Formula & Symmetry & Theory & Mn local moment [μ_B] & Pu local moment [μ_B] \\
\hline
PuMn2O6 & #58 & r2SCAN+U & 3.37 & 2.04 \\